Task: estimate the PBEsol+SOC result for KCoBr3 (potassium cobalt bromide) (#194) (AFM, alternating (0001) planes) (remark: doubtful: it includes the strain energy of another functional's geometry).
Answer: energy difference ΔE relative to the calculation started from ferromagnetic (FM) order 74.49 meV per Co atom